Crystal  Symmetry  Method  Elastic tensor component C46 [GPa]
La3Au2Si4  C2/m, no. 12  r2SCAN meta-GGA  -6.0